{"formula": "OsAlO4", "sg": "P21/c", "xc": "SCAN+rVV10", "remark": "other calculations of this phase find no net moment", "total magnetic moment per formula unit [μB]": 0.99}
{"formula": "Mn3Ge4S3Se4", "sg": "R3m", "xc": "GGA-PBEsol", "remark": "not the ground state", "total magnetic moment per formula unit [μB]": 14.1}
{"formula": "Mo2AsTeSe3", "sg": "P-3m1", "xc": "r2SCAN+D4", "total magnetic moment per formula unit [μB]": 0.00}
{"formula": "InMnGaBr6", "sg": "P312", "xc": "MS2", "remark": "another spin order may be lower", "total magnetic moment per formula unit [μB]": 5.00}
{"formula": "Ba3PbPo3Te", "sg": "Pm-3m", "xc": "r2SCAN+rVV10", "total magnetic moment per formula unit [μB]": 0.00}
{"formula": "Hf2VN3", "sg": "P2/m", "xc": "GGA-PBEsol", "remark": "another spin order may be lower", "total magnetic moment per formula unit [μB]": 1.32}
{"formula": "LaRh6Si4", "sg": "P-6m2", "xc": "r²SCAN", "total magnetic moment per formula unit [μB]": 0.00}
{"formula": "Ag5Bi4Se4S5", "sg": "I4/mmm", "xc": "r2SCAN+rVV10", "total magnetic moment per formula unit [μB]": 0.00}
{"formula": "La2O2(CN2)", "sg": "C2/m", "xc": "r²SCAN", "total magnetic moment per formula unit [μB]": 0.00}
{"formula": "Ru4CoNi3", "sg": "Imm2", "xc": "BEEF-vdW", "remark": "another spin order may be lower", "total magnetic moment per formula unit [μB]": 1.16}
{"formula": "Bi2O3", "sg": "Fd-3m", "xc": "r²SCAN", "total magnetic moment per formula unit [μB]": 0.00}
{"formula": "CoPd", "sg": "Pm-3m", "xc": "r²SCAN", "remark": "other calculations of this phase find no net moment", "total magnetic moment per formula unit [μB]": 2.39}
{"formula": "Zn2PI", "sg": "I-42d", "xc": "HSE", "total magnetic moment per formula unit [μB]": 0.00}
{"formula": "CsNa5O3", "sg": "Cmc2_1", "xc": "r²SCAN", "total magnetic moment per formula unit [μB]": 0.00}
{"formula": "Tl3PO4", "sg": "Imm2", "xc": "r2SCAN+rVV10", "total magnetic moment per formula unit [μB]": 0.00}
{"formula": "CaIrGe3", "sg": "I4mm", "xc": "r²SCAN", "total magnetic moment per formula unit [μB]": 0.00}